SrMnSbF [P4/nmm], Sr 3d core level, reference: strontium, in space group 225 | r2SCAN meta-GGA | binding energy relative to the valence band maximum 134.13 eV | core-level binding energy shift -0.07 eV | initial-state component of the XPS chemical shift -1.27 eV | BE shift due to core-hole screening 1.20 eV
Zr$_{4}$C$_{2}$BiSb [P-6m2] | r2SCAN meta-GGA | intensity reflection coefficient at 450 nm 44 % | intensity reflection coefficient at 550 nm 51 % | intensity reflection coefficient at 633 nm 52 % | intensity reflection coefficient at 650 nm 53 %
K2CuGaF6 [C2/m] | DFT (PBEsol) | formation energy from the elements -2.37 eV/atom
RbLiSeO3·2H2O [P1] | r2SCAN meta-GGA | mean Bader atomic volume of rubidium 27.9 Å³ | mean Bader atomic volume of lithium 3.0 Å³ | mean Bader atomic volume of hydrogen 1.8 Å³ | mean Bader atomic volume of selenium 18.2 Å³ | mean Bader atomic volume of oxygen 18.6 Å³
ScTaS4 [P2/m], electrons | r2SCAN+SOC (remark: The undoped crystal's own electrons and holes change the coefficient by 10 μV/K or more up to 10¹⁹ per cm³ at 600 K and up to 10²⁰ at 900 K, and the second set's often at heavier doping and lower temperature too. Those values hang on the gap, and on giving electrons and holes the same relaxation time. r2SCAN usually makes a gap too narrow. HSE06 gives these bands a gap of 0.70 eV) | peak thermoelectric power factor per relaxation time at 300 K 23 ×10¹⁰ W/(m K² s) | peak thermoelectric power factor per relaxation time at 600 K 46 ×10¹⁰ W/(m K² s) | peak thermoelectric power factor per relaxation time at 900 K 58 ×10¹⁰ W/(m K² s)
FeNi$_{3}$ [Imm2] | r2SCAN meta-GGA | DOS at E$_{F}$ 1.05 per eV per atom
Sr2Rh4ZnGe3 [P-4m2] | r2SCAN meta-GGA | spectral extent of optical hyperbolicity 0.00 eV | mean imaginary dielectric constant ε₂ due to interband transitions at wavelengths of 800 to 2500 nm 39
CdNpTiO6 [P-31c] | r2SCAN+U | saturation magnetization 0.099 T
orthorhombic BiSbSe$_{3}$, small electron polaron | r2SCAN+rVV10 (remark: no self-trapped carrier was found) | energy gain of the trapped state over the delocalized state 0.00 eV
Rb2Li2SiO4 [P-1] | r2SCAN meta-GGA | centroid of the Rb-projected phonon DOS 89 1/cm | centroid of the Li-projected phonon DOS 452 1/cm | centroid of the Si-projected phonon DOS 573 1/cm | centroid of the O-projected phonon DOS 436 1/cm
CuO [P6222] | r2SCAN+U | formation energy from the elements -0.73 eV/atom [lab value: CuO (C2/c): formation enthalpy = -157.32 kJ/mol (298 K)]
NiCu$_{2}$Au$_{8}$ [C2/m] | r2SCAN meta-GGA | magnitude of m$_{s}$(Ni) with SOC 0.30 μB
Cs$_{2}$MnGaS$_{4}$ [Fddd] | r2SCAN+rVV10 | splitting between the top valence band and the next same-spin band 0.00 eV
TiTaCrIr [F-43m] | r2SCAN meta-GGA | σ$_{abs}$/V for a small spherical nanoparticle in water at λ = 400–700 nm 8.4 μm²/μm³ | σ$_{abs}$/V for a small spherical nanoparticle in water at λ = 700–1350 nm 2.3 μm²/μm³
I-4 Ni3P(110) on Pm-3m CoAl(100) | r2SCAN+rVV10 | work of separation W$_{sep}$ 4.11 J/m² | closest atomic contact across the interface 2.13 Å | contact potential difference 0.59 eV
LaCo2SnSb [P4/nmm], 119Sn Mössbauer spectrum | r2SCAN meta-GGA | Sn IS vs. CaSnO$_{3}$ or SnO$_{2}$ 1.71 mm/s | Mössbauer quadrupole splitting of tin 0.89 mm/s | EFG tensor eigenvalue V$_{zz}$ for Sn -10.7 ×10²¹ V/m² | Sn quadrupolar asymmetry parameter η$_{Q}$ 0.00
CsEuHgSe$_{3}$ [Cmcm] | r2SCAN+rVV10 | mean atomic volume 31.9 Å³/atom
TiTaNb14 [Cmmm] | r2SCAN meta-GGA | CIELAB lightness L* 78 | a* (CIELAB colour) 2 | b* -2 | C*$_{ab}$ 3
SrMg$_{3}$Ag$_{9}$ [C2/m] | r2SCAN meta-GGA | Sr 4d contribution to N(E$_{F}$) in states per eV per Sr atom 0.57 | Ag 4d contribution to N(E$_{F}$) in states per eV per Ag atom 0.034
CsRbSrH4 [Cmcm], on the lattice of CsRbCaH4 | HSE06 hybrid DFT | calculated E$_{g}$ 3.78 eV
PIO$_{4}$ [C2/c] | r2SCAN meta-GGA | mean atomic volume 14.9 Å³/atom
C30H20Cl2 [P-1] | r2SCAN+rVV10 shifted to the HSE06 gap | refractive index at 37° from [001] at a wavelength of 589 nm 1.67 | refractive index at 55° from [001] at a wavelength of 589 nm 2.20 | n (λ = 589 nm, E at 36° to a) 3.42
Fm-3m BaO(100) on F-43m SiC(100) | r2SCAN+rVV10 with HSE06 band edges | conduction band lineup (BaO measured from SiC) 2.06 eV
LiBiTe$_{2}$(131) slab [Fdd2] | r2SCAN+rVV10 | γ$_{surf}$ 0.41 J/m²
Pt$_{4}$Ge$_{3}$Si [Pm] | r2SCAN meta-GGA | DOS at E$_{F}$ with SOC 0.24 per eV per atom
Bi$_{2}$(TeO$_{4}$)(TeO$_{3}$)$_{2}$(310) slab [C2/c] | r2SCAN meta-GGA | γ$_{surf}$ 0.24 J/m²
Y$_{6}$SbP$_{2}$S$_{3}$ [P-1] | WC | DOS near E$_{F}$ (about ±0.4 eV) 0.326 states/eV per atom
LiNbTeSe [P63mc] | r2SCAN meta-GGA | density 6.18 g/cc | E$_{compound}$ − E$_{competing}$ phases 29 meV/atom | cohesive energy per atom 4.19 eV/atom
CeNiBeSi$_{2}$ [I-4m2] | r2SCAN meta-GGA | magnetization M 0.00 μ_B/atom
GaAl3As2Sb2 [P3m1] | DFT-LDA (remark: without LO-TO splitting) | top zone-centre optical mode 366 1/cm
Y$_{2}$Pd$_{4}$Sn(10-11) slab [R-3m], thickness t = 7.7 Å | r2SCAN meta-GGA | γ$_{surf}$ 1.30 J/m²
BaZn$_{2}$AgSi [I4mm], keeping the BaMg$_{2}$AgSi lattice | r2SCAN meta-GGA | ⟨d$_{NN}$⟩ 2.865 Å | average distance from the Zn site to its 4 nearest neighbors 2.716 Å